Simulation summary

hexagonal Cu2GaZr (P6_3/mmc, No. 194); r²SCAN; unit-cell volume 121.0 Å³; number of atoms in the cell 8; volume per atom 15.12 Å³
La16AgBiIn14O48 (P1); r2SCANh; cell volume V (80 atoms) 1128 Å³
Cs4CrSe4 (P42/nmc); r2SCAN+rVV10; unit-cell volume (Z = 2) 713.0 Å³; volume per atom 39.61 Å³
monoclinic Cl7Mn2Mo (C2, No. 5); r2SCAN+rVV10; unit cell volume 926.4 Å³; number of atoms in the cell 40
monoclinic CsF6GeNa (C2, No. 5); GGA-PBEsol; unit cell volume 339.4 Å³; number of atoms in the cell 18
rhombohedral AlB2BiO6 (R-3, No. 148); r²SCAN; volume of the conventional unit cell (hexagonal axes, Z = 3) 305.4 Å³
MnCoAlSi (F-43m); MACE-MPA-0 (machine-learned potential); volume of the conventional unit cell 178.8 Å³; number of formula units Z 4
tetragonal BiCa2K2Sb (P4mm, No. 99); SCAN; cell volume 238.0 Å³; number of formula units Z 1
tetragonal Be2Zr (P4_2/mmc, No. 131); r²SCAN; unit-cell volume 164.6 Å³; number of formula units Z 4
W2Se2STe (Cm); rVV10; volume of the unit cell 529.1 Å³; number of atoms in the cell 24
rhombohedral CCdGeO (R3m, No. 160); SevenNet-0 (machine-learned potential); unit cell volume (hexagonal axes, Z = 3) 190.5 Å³; volume per atom 15.87 Å³
monoclinic BrCl6K (C2/m, No. 12); r²SCAN; conventional cell volume 504.8 Å³; number of atoms in the cell 16